MgPb₂S₂Se (space group #71) by LDA → cell volume V 278.9 Å³, number of formula units Z 2
GeSiN₂O (space group #9) by PBEsol → cell volume V 260.2 Å³, number of atoms in the cell 20, volume per atom 13.01 Å³